DFT results

Within r2SCAN, TiTa₂W₅In (P4/nmm) is found to have a unit-cell volume of 310.5 Å³, a number of formula units Z of 2 and a volume per atom of 17.25 Å³.
Within r²SCAN+rVV10, Ba₂CuSe₂I₂ (I4/mmm) is found to have a unit-cell volume of 445.5 Å³ and a number of atoms in the cell of 14.
Within SevenNet-0 (machine-learned potential), VWCN (Amm2) is found to have a unit-cell volume of 154.7 Å³ and a number of formula units Z of 4.
Within r²SCAN+SOC, ordered Si₁.₅Ge₁.₅N₄ (Cc) is found to have a unit-cell volume (56 atoms) of 635.8 Å³ and a volume per atom of 11.35 Å³.
Within r2SCAN, Na₂AlScTe₄ (P2/m) is found to have a unit-cell volume (Z = 1) of 225.4 Å³ and a volume per atom of 28.17 Å³.
Within PBEsol, Sb3Se2 (P-421m) is found to have a unit-cell volume (10 atoms) of 287.0 Å³.
Within SG4, Co3Si3Ge (Cm) is found to have a unit-cell volume of 175.5 Å³ and a number of atoms in the cell of 14.
Ba3Sn2O4Te3 (R3m) was studied in r²SCAN+rVV10, where its unit-cell volume (hexagonal axes, 36 atoms) equals 988.6 Å³ and its volume per atom equals 27.46 Å³.